Formula, Symmetry, Theory, Result
tetragonal UPSe, P4/nmm, DFT-r2SCAN, "selenium 4p band centre (filled states only, Fermi level at zero) -3.41 eV"
monoclinic Y6PtAs2Se3, C2/m, DFT-r2SCAN, "arsenic 4p band centre (filled states only, Fermi level at zero) -3.10 eV; per-atom electron population of the occupied Se(4p) states 4.7; selenium 4p band centre (filled states only, Fermi level at zero) -4.59 eV"
orthorhombic Ca2GaBi2, Cmc21, r2SCAN+rVV10, "bismuth 6p band centre (filled states only, Fermi level at zero) -2.79 eV"
tetragonal La4AsS3, I4/mmm, r2SCAN+rVV10, "arsenic 4p band centre (filled states only, Fermi level at zero) -2.80 eV; per-atom electron population of the occupied S(3p) states 4.5; sulfur 3p band centre (filled states only, Fermi level at zero) -4.55 eV"